First-principles data

Formula  Space group  Theory  Remark  Total magnetic moment per formula unit [μB]
hexagonal Pd2Si  -  AM05  -  0.00
orthorhombic Y2NiP  Amm2  r²SCAN  -  0.17
hexagonal Ca3Ga2As2S2  P6_3/mmc  r²SCAN  -  0.00
rhombohedral Ga2SeS  R3m  r2SCAN+D4  -  0.00
tetragonal CoPt3AgCd3  P4mm  PBE  another spin order may be lower  1.71
monoclinic Cu2MnSnTe3S  Cm  r2SCAN+rVV10  -  0.00
triclinic Pb15Tm8SnSb8O48  P1  r2SCANh  4f moments left out  0.00
hexagonal Ba3Co(CN)3  P6_3/m  r²SCAN  -  0.00